First-principles data

Task: estimate the HSE06 result for gahnite (Al2ZnO4) ((001) plane strained biaxially by -0.5%).
Answer: calculated minimum direct band gap 6.020 eV

Q: What does r2SCAN give for Al2ZrSc5 [#55]?
A: The total magnetic moment per atom is 0.00 μB/atom.

Q: What does HSE06 give for Pd14NiFe [#38]?
A: The calculated band gap is 0.00 eV.

Task: estimate the r2SCAN result for PtNbTa3 [#11].
Answer: spectral reflectance R(λ) at 450 nm 54 %, spectral reflectance R(λ) at 550 nm 60 %, spectral reflectance R(λ) at 633 nm 63 % and spectral reflectance R(λ) at 650 nm 64 %